Simulation summary

According to DFT (r2SCAN), RuPu$_{2}$Si$_{3}$ (Fmmm) has a formation energy of -0.62 eV/atom. According to r2SCAN+rVV10, HfCs$_{2}$Cl$_{6}$ (Fm$\bar{3}$m) has a lowest optical vibration of 55 cm⁻¹ and a highest vibration at Γ, with the longitudinal shift of 330 cm⁻¹. According to r2SCAN+rVV10, VRb$_{2}$Cl$_{4}$ (I4/mmm) has a volume of 27.7 Å³/atom. According to DFT (PBE), CoAsTe (Pmn2$_{1}$) has a calculated band gap of 0.00 eV. According to r2SCAN+rVV10, TiTl$_{2}$O$_{3}$ (Cmcm) has a volume of 16.6 Å³/atom. At the r2SCAN+rVV10 level, CaSrAsCl (R$\bar{3}$m) shows a formation energy of -1.96 eV/atom. At the DFT (PBE) level, SrIn2As2 (P63/mmc) shows a density of 5.29 g/cm³, an energy above competing phases of -41 meV/atom, a cohesive energy of 3.06 eV/atom and a states at Fermi level of 0.004 per eV per atom. According to PET-OMAD-S+D3(BJ) (machine-learned potential), a 2D sheet of GaInS$_{2}$ (two layers, turned 180°, S over S) has a binding energy of the two layers of 0.297 J/m².